DFT results

tetragonal V2CaAs2 (space group I4/mmm) by r2SCAN meta-GGA => unit cell volume 190.8 Å³, number of atoms in the cell 10